Calculated properties

Formula	Space group	Case	Method	Remark	Result	measured
monoclinic diarsenic triselenide	-	substitutional Ge on the As site, Wyckoff 4e, x = 0.37, y = 0.2, z = 0.76	DD-RSH-CAM	further charges may be stable	(+/-) thermodynamic transition level above the valence band edge 0.99 eV; (+/-) thermodynamic transition level below the conduction band edge 1.26 eV	-
zinc monoxide	F-43m	substitutional In on the Zn site	r²SCAN with HSE06 band edges	further charges may be stable	(+/0) thermodynamic transition level above the valence band edge 2.37 eV; (+/0) thermodynamic transition level below the conduction band edge 0.03 eV	ZnO (P63mc): defect level below the conduction band 63.2 meV, or 0.0632 eV (for In, donor, In on Zn site, photoluminescence); ZnO (wurtzite, P63mc): defect level below the conduction band 63.2 meV (for In, donor, Zn site, liquid-helium temperature)
hafnium zirconate	Pc	substitutional Ga on the Hf site adjacent to substitutional Ti on the Hf site, ordered alloy structure	hybrid DFT (HSE06)	some electrons of Ga_Hf–Ti_Hf(-4) may be the host's own; the host may rearrange around Ga_Hf–Ti_Hf(-4)	(3-/4-) thermodynamic transition level above the valence band edge 5.54 eV; (3-/4-) thermodynamic transition level below the conduction band edge 0.05 eV	-
cadmium germanium nitride	Pna2_1	substitutional Sb on the Ge site	r²SCAN with HSE06 band edges	further charges may be stable	(+/0) thermodynamic transition level above the valence band edge 2.25 eV; (+/0) thermodynamic transition level below the conduction band edge 0.02 eV	-
rock-salt strontium monosulfide	-	H interstitial defect	hybrid DFT (HSE06)	-	(+/-) thermodynamic transition level above the valence band edge 2.24 eV; (+/-) thermodynamic transition level below the conduction band edge 1.20 eV	-
Cu3 S1 Te3 V1	R3m	substitutional Cr on the Cu site	r²SCAN with HSE06 band edges	-	(+/0) thermodynamic transition level above the valence band edge 0.03 eV; (+/0) thermodynamic transition level below the conduction band edge 1.02 eV; (0/-) thermodynamic transition level above the valence band edge 0.85 eV; (0/-) thermodynamic transition level below the conduction band edge 0.19 eV	-
anatase (titanium(IV) oxide)	-	substitutional Ba on the Ti site	hybrid DFT (HSE06)	-	(0/2-) thermodynamic transition level above the valence band edge 2.24 eV; (0/2-) thermodynamic transition level below the conduction band edge 1.43 eV	-
strontium metagermanate	P-1	substitutional C on the O site, Wyckoff position 2i (0.31, 0.63, 0.67)	r²SCAN with HSE06 band edges	further charges may be stable	(4+/2+) thermodynamic transition level above the valence band edge 1.62 eV; (4+/2+) thermodynamic transition level below the conduction band edge 3.63 eV; (2+/+) thermodynamic transition level above the valence band edge 2.87 eV; (2+/+) thermodynamic transition level below the conduction band edge 2.38 eV	-
Li4GeO4	Cmcm	Ge vacancy	hybrid DFT (HSE06)	further charges may be stable	(2-/4-) thermodynamic transition level above the valence band edge 4.42 eV; (2-/4-) thermodynamic transition level below the conduction band edge 1.77 eV	-
Nb2 O15 P4	P2_1	Li interstitial defect	r²SCAN with HSE06 band edges	-	(+/0) thermodynamic transition level above the valence band edge 4.39 eV; (+/0) thermodynamic transition level below the conduction band edge 0.95 eV	-
Bi3 Ca5 F1	I4/mcm	substitutional C on the Bi site, Wyckoff site 8h, x = 0.34, y = 0.84, z = 0	hybrid DFT (HSE06)	-	(0/-) thermodynamic transition level above the valence band edge 0.00 eV; (0/-) thermodynamic transition level below the conduction band edge 0.42 eV	-
disilicon dinitride oxide	Cmc2_1	substitutional C on the N site adjacent to substitutional C on the N site	DFT (r2SCAN)	-	(2+/0) thermodynamic transition level above the valence band edge -0.18 eV; (0/-) thermodynamic transition level above the valence band edge 1.82 eV; (-/2-) thermodynamic transition level above the valence band edge 3.11 eV	-
AgBi2InS5	Cmc21	Ag on Bi's site, site 4a at 0 0.35 0.28	r²SCAN with HSE06 band edges	further charges may be stable	(0/2-) thermodynamic transition level above the valence band edge 0.52 eV; (0/2-) thermodynamic transition level below the conduction band edge 1.34 eV	-
As3 Ge1 In1 Zn1	Cm	substitutional C on the As site, Wyckoff site 2a, x = 0.51, y = 0, z = 0.23	hybrid DFT (HSE06)	-	(0/-) thermodynamic transition level above the valence band edge 0.04 eV; (0/-) thermodynamic transition level below the conduction band edge 0.26 eV	-
bismuth metasilicate	Cmc2_1	substitutional Pb on the Bi site	r²SCAN with HSE06 band edges	-	(0/-) thermodynamic transition level above the valence band edge 1.10 eV; (0/-) thermodynamic transition level below the conduction band edge 2.92 eV	-
scheelite-type strontium chromate(VI)	-	substitutional Tm on the Sr site	r²SCAN with HSE06 band edges	further charges may be stable; 4f levels left out	(+/0) thermodynamic transition level above the valence band edge 2.85 eV; (+/0) thermodynamic transition level below the conduction band edge 1.00 eV	-